Calculations on TlPbHgCl5 in C2/c with r²SCAN+rVV10 yield a principal EFG component Vzz at the Tl site of 12.6 ×10²¹ V/m², a principal EFG component Vzz at the Pb site of -16.1 ×10²¹ V/m² and a η of the EFG at Pb of 0.05.
With r²SCAN, we obtain for La2Ag6Al3 in P-62m a principal EFG component Vzz at the La site of -1.57 ×10²¹ V/m², a η of the EFG at La of 0.00, a magnitude of CQ(La) of 7.84 MHz, a maximum lanthanum nuclear quadrupole resonance (NQR) frequency of 1.68 MHz, a principal EFG component Vzz at the Al site of -0.56 ×10²¹ V/m² and a η of the EFG at Al of 0.18.